First-principles data

ZrI₃ (Pmmn); revPBE (remark: it relaxed far from the starting structure); E_f: -1.00 eV/atom [experiment: ZrI3 (phase not stated): formation enthalpy -1.0299 eV/atom (298 K)]
crystalline HfTaC₂ deposited on amorphous ZrO₂, with 2 interfacial O atoms per nm²; r2SCAN with HSE06 band edges (remark: a learned potential made the glass; doubtful); hole injection barrier: 3.199 eV
ScGa2AlO6 (C2/c); DFT-r2SCAN; electron effective mass m*: 0.39 mₑ
RbPaAs2 (R-3m); r2SCAN+rVV10; avg. Bader charge (Rb): 0.75 e; avg. Bader charge (Pa): 1.91 e; avg. Bader charge (As): -1.33 e
InGa₂Sn (Cmcm); DFT-r2SCAN; reflectance at 450 nm: 86 %; reflectance at 550 nm: 86 %; reflectance at 633 nm: 85 %; reflectance at 650 nm: 85 %
ZnTeO4 (P2/c), at 4 GPa; PET-OMat-S+D3(BJ) (machine-learned potential); lowest zone-center optical phonon frequency (negative if imaginary): 125.2 cm^-1
Zr3Co3Ga (Cmcm); r2SCAN with the coupling to phonons; linear specific heat coefficient at the r2SCAN level: 16.10 mJ/(mol K²)
FePd₁₅Bi₄ (P4/mmm); DFT-r2SCAN; Fe 3d orbital occupancy per atom: 6.3; normalized first moment of the occupied Fe 3d projected density of states about E_F: -4.13 eV; Pd 4d orbital occupancy per atom: 9.3; normalized first moment of the occupied Pd 4d projected density of states about E_F: -2.93 eV; Bi 6s orbital occupancy per atom: 1.7; normalized first moment of the occupied Bi 6s projected density of states about E_F: -11.52 eV
BaCa₄Mg (P4/mmm), Pb_Mg center, substitution level 1/4; MACE-MPA-0 (machine-learned potential); ΔE_sub: -1.11 eV
KScGeCl₆ (P3̄1c); DFT-HSE06; theoretical band-gap energy: 4.39 eV
Cs₂LiCrF₆ (P3̄m1); PBEsol+DMFT; largest persistent d-electron local moment in the paramagnet: 2.925 μB; largest instantaneous d-shell magnetic moment: 3.010 μB
Zr₂Ni₂AlSb (I4̄2d), mobile holes (h⁺); HSE06 + SOC; Seebeck coefficient at 600 K and a carrier concentration of 1e+18 cm⁻³: 548 μV/K; Seebeck coefficient at 600 K and a carrier concentration of 1e+19 cm⁻³: 572 μV/K; Seebeck coefficient at 600 K and a carrier concentration of 1e+20 cm⁻³: 378 μV/K; Seebeck coefficient at 600 K and a carrier concentration of 1e+21 cm⁻³: 188 μV/K